{"compound": "C₁₀H₈CdCl₂N₂", "space_group": "Pban", "system": "free carriers (electrons)", "method": "HSE06 + spin-orbit coupling", "remark": "The electrons are so heavy that they may hop rather than move in bands, which the calculation assumes", "Seebeck coefficient at 600 K and a carrier concentration of 1e+18 cm⁻³ [uV/K]": -733, "Seebeck coefficient at 600 K and a carrier concentration of 1e+19 cm⁻³ [uV/K]": -534, "Seebeck coefficient at 600 K and a carrier concentration of 1e+20 cm⁻³ [uV/K]": -335, "Seebeck coefficient at 600 K and a carrier concentration of 1e+21 cm⁻³ [uV/K]": -130}
{"compound": "In₂Sn₂IBr₅", "space_group": "Cm", "method": "PBEsol", "electron effective mass [m₀]": 0.50}
{"compound": "IrSi on SiGe(001)", "method": "r²SCAN with HSE06 band edges", "Schottky barrier to the conduction band [eV]": 0.754, "Schottky barrier to the valence band [eV]": 0.280}
{"compound": "La₄Y₄Sc", "space_group": "I4/mmm", "method": "r2SCAN", "E above hull [meV atom⁻¹]": 62, "cohesive energy per atom [eV atom⁻¹]": 3.96, "density ρ [g cm⁻³]": 5.11}
{"compound": "Sb₂O(SO₄)₂", "space_group": "P4₁2₁2", "method": "r2SCAN", "K_0 [GPa]": 20}
{"compound": "WMn3B4", "space_group": "Pm", "method": "r²SCAN+DMFT at 600 K with a fixed double counting", "relative DMFT spectral weight of the magnetic ions at the poorer gap edge (taken as 0 for no gap or a gap set by a wide band) [%]": 0.00, "DMFT average long-lived local moment per Mn atom [μ_B]": 1.33}
{"compound": "Zr₃Pt₂CuIn₂Sb", "space_group": "Amm2", "method": "r2SCAN", "density ρ [g cm⁻³]": 10.23, "energy above the lowest-energy combination of other phases [meV atom⁻¹]": 157, "cohesive energy per atom [eV atom⁻¹]": 5.10, "DOS at E_F [per eV per atom]": 0.47}
{"compound": "Li₂PdH₆", "space_group": "Fm3̄m", "method": "LDA", "remark": "without LO-TO splitting", "highest optical phonon frequency at Γ [cm^-1]": 1993}
{"compound": "Cs6CaS4", "space_group": "P63mc", "method": "r²SCAN+rVV10 shifted to the HSE06 gap", "ordinary index n_o at 589 nm (E ⊥ c)": 1.96, "refractive index at 589 nm for light polarized along c": 1.97}
{"compound": "Ca2Pd6B", "space_group": "Fm-3m", "method": "r2SCAN", "remark": "metallic, and in good metals electrons carry most of the heat", "carrier thermal conductivity at room temperature according to the Wiedemann–Franz law [W/(m K)]": 93, "B/G ratio": 2.59, "longitudinal sound velocity v_L [km/s]": 4.73, "speed of sound (transverse waves) [km/s]": 2.39, "average elastic wave velocity v_m [km/s]": 2.68, "Debye temperature θ_D [K]": 317, "minimum lattice thermal conductivity [W/(m K)]": 0.84}
{"compound": "zinc-blende CdTe", "space_group": "F-43m", "system": "Cl on Te's site next to P on Te's site", "method": "HSE06", "remark": "the host may rearrange around Cl_Te–P_Te(+2); the host may rearrange around P_Te(+1)", "association energy for E_F at the VBM (positive means attraction) [eV]": 0.15}
{"compound": "Pt3Ga on CdS(0001)", "method": "r2SCAN", "interface energy [J/m^2]": 1.11}